Simulation summary

Task: estimate the r2SCAN+rVV10 result for trigonal Li3Mn2Cr3S8 (P-3m1, No. 164).
Answer: cell volume V (16 atoms) 252.6 Å³

Q: What does r2SCAN+rVV10 give for Cu2Zn3S4 (P63/mmc)?
A: The cell volume V is 319.9 Å³ and the number of formula units Z is 2.